DFT results

GaSe (I-4), (112) surface
functional: r²SCAN+rVV10
surface energy per unit area: 0.5 J/m^2

Ce2Co3Ga5 (Ibam), (021) surface
functional: r²SCAN
surface energy per unit area: 1.4 J/m^2

MgMnScO4 (R3m)
functional: r²SCAN+U
mass per unit volume: 3.95 g/cm3
formation energy with respect to competing phases: 38 meV per atom

CrRuIr6 (P4/mmm)
functional: r²SCAN
theoretical E_g (with SOC): 0.00 eV

Y4ScAl5 (P4/mmm)
functional: r²SCAN
formation energy per atom: -0.4 eV atom⁻¹

GaBr2 (Cm)
functional: r²SCAN+rVV10
average volume per atom: 32 Å³ per atom

c-Si
functional: HSE
a-axis length: 5.441 Å
measured: a = 5.431 Å (face-centred cubic)

BaSr3Ti4O12 (I4mm)
functional: r²SCAN
per cent change in a-axis length for a unit-cell volume change of 1 per cent: 0.20
% change in c per 1% change in cell volume: 0.61